First-principles data

## C15H8F3NO2 (Cc)
r2SCAN+rVV10 results
energy above hull: 269 meV/atom
cohesive energy: 5.45 eV/atom
density: 1.66 g/cm³

## wurtzite InSb
r2SCAN+rVV10 results
energy above hull: 9 meV/atom
cohesive energy: 2.91 eV/atom
density: 5.67 g/cm³
formation energy with spin-orbit coupling: -0.194 eV/atom
measured: InSb (F-43m): cohesive energy = 523 kJ/mol, or 2.71 eV per atom, density = 5.775 g/cm³ (298 K), formation enthalpy = -7.44 kcal/mol (298 K)

## CsLi4NbO5 (P-1)
r2SCAN results
energy above hull: 0.0 meV/atom
cohesive energy: 4.91 eV/atom
density: 4.06 g/cm³

## radium copper sulfide RaCu2S2 (I4/mmm)
r2SCAN results
energy above hull: 36 meV/atom
cohesive energy: 4.08 eV/atom
density: 6.94 g/cm³
formation energy with spin-orbit coupling: -1.051 eV/atom

## Eu3P6O6N8 (P-3)
r2SCAN results
energy above hull: 0.0 meV/atom
cohesive energy: 5.31 eV/atom
density: 5.09 g/cm³

## Na2PbUBr8 (P2/m)
r2SCAN+U results
energy above hull: 37 meV/atom
density: 4.49 g/cm³

## sulvanite NbCu3Se4 (P-43m)
r2SCAN results
energy above hull: 0.0 meV/atom
cohesive energy: 4.14 eV/atom
density: 5.48 g/cm³

## ReRb2O2F4 (C2/m)
r2SCAN results
energy above hull: 35 meV/atom
cohesive energy: 4.54 eV/atom
density: 5.19 g/cm³
formation energy with spin-orbit coupling: -2.511 eV/atom

## Al2HgTeSe3 (P1)
r2SCAN+rVV10 results
energy above hull: 43 meV/atom
cohesive energy: 3.41 eV/atom
density: 5.39 g/cm³
formation energy with spin-orbit coupling: -0.716 eV/atom

## C13H8Br2O (Ccc2)
r2SCAN+rVV10 results
energy above hull: 218 meV/atom
cohesive energy: 5.23 eV/atom
density: 2.03 g/cm³

## potassium sodium titanium sulfide KNaTiS3 (Cmcm)
r2SCAN+rVV10 results
energy above hull: 39 meV/atom
cohesive energy: 4.22 eV/atom
density: 2.25 g/cm³

## C6H16ClN (P31c)
r2SCAN+rVV10 results
energy above hull: 76 meV/atom
cohesive energy: 4.00 eV/atom
density: 1.15 g/cm³